tetragonal Rb2VCl2Br4 (I4/mmm), all spins aligned parallel by DFT-LDA => electronic density of states near the Fermi level (within about 0.4 eV) 0.443 states/eV per atom, spin polarisation near the Fermi level 95.73 %, largest local spin magnetic moment μ_spin 0.912 μ_B
monoclinic AgInSeS (Pc), m/n superlattice, m = 2, n = 2 by r²SCAN => electronic density of states near the Fermi level (within about 0.4 eV) 0.150 states/eV per atom
tetragonal LaFeSi3 (I4mm) by DFT-LDA => electronic density of states near the Fermi level (within about 0.4 eV) 0.475 states/eV per atom
rhombohedral V3Cr3Sn2 (R-3), m/n superlattice, m = 2, n = 2 by r²SCAN => electronic density of states near the Fermi level (within about 0.4 eV) 0.690 states/eV per atom
orthorhombic NiAgCu12Ge2 (Imm2) by r²SCAN => electronic density of states near the Fermi level (within about 0.4 eV) 0.322 states/eV per atom
NbWSe5 (P21/m), +2.4% biaxial strain in the (100) plane by LAK => electronic density of states near the Fermi level (within about 0.4 eV) 0.174 states/eV per atom
monoclinic CoNi7Si2Ge2 (Pm), Al substitutional on Si (Al_Si) (next to 10 Ni), 1-in-4 replacement by HSE => electronic density of states near the Fermi level (within about 0.4 eV) 0.249 states/eV per atom
cubic NbIrCuAl (P-43m) by BEEF-vdW => electronic density of states near the Fermi level (within about 0.4 eV) 0.521 states/eV per atom, relative energy vs. F-43m ordering 97.06 meV/atom
TaNb3As4Se4 (C2) by r2SCAN+SOC => electronic density of states near the Fermi level (within about 0.4 eV) 0.542 states/eV per atom
PtNiAl2 (I-4m2), Fe substituting for Pt, 1 in 9 by GGA-PBEsol => electronic density of states near the Fermi level (within about 0.4 eV) 0.342 states/eV per atom, spin polarisation near the Fermi level -19.51 %, net μ_spin per cell 1.951 μ_B, largest local spin magnetic moment μ_spin 1.810 μ_B
Sc3CAs (Cmcm) by HSEsol => electronic density of states near the Fermi level (within about 0.4 eV) 0.478 states/eV per atom
trigonal HfTa3C2As2 (P3m1) by DFT-LDA => electronic density of states near the Fermi level (within about 0.4 eV) 0.264 states/eV per atom
monoclinic La4Zn4InSn3 (Pm) by r2SCAN+SOC => electronic density of states near the Fermi level (within about 0.4 eV) 0.524 states/eV per atom
1T-chromium disulfide by HSE => electronic density of states near the Fermi level (within about 0.4 eV) 0.384 states/eV per atom, spin polarisation near the Fermi level 55.28 %, largest local spin magnetic moment μ_spin 2.788 μ_B
rhombohedral Ta4ZrTe10 (R3m) by r²SCAN => electronic density of states near the Fermi level (within about 0.4 eV) 0.633 states/eV per atom
TiNb2Ge2 (P4/mbm), neutral Nb vacancy, 30-atom cell by WC => electronic density of states near the Fermi level (within about 0.4 eV) 0.513 states/eV per atom